r²SCAN predicts that BeZn3Te4 (Pm) (remark: without LO-TO splitting) has a highest zone-center phonon of 427 cm⁻¹. r²SCAN gives BiNi₂Sc₂ (P4/mbm) a states at the Fermi level per eV per atom of its element (Sc 3d) of 0.73, a states at the Fermi level per eV per atom of its element (Ni 3d) of 0.39, a states at the Fermi level per eV per atom of its element (Bi 6s) of 0.041 and a states at the Fermi level per eV per atom of its element (Bi 6p) of 0.30.